DFT results

Q: What does r2SCAN give for TmTi2Ga4 (I4/mmm)?
A: The formation energy from the elements is -0.60 eV per atom.